Computed values

1. ordered GeTe₀.₇₅S₀.₂₅ in R3̄m, temperature: 600, bands: hse06, carriers: holes, doping: 19: strained cells' levels (r²SCAN, without spin-orbit coupling) DP constant for holes 2.9 eV
2. HgZn2Se3 in Imm2, temperature: 300, bands: hse06, carriers: holes, doping: 19: strained cells' levels (r²SCAN, without spin-orbit coupling) DP constant for holes 2.3 eV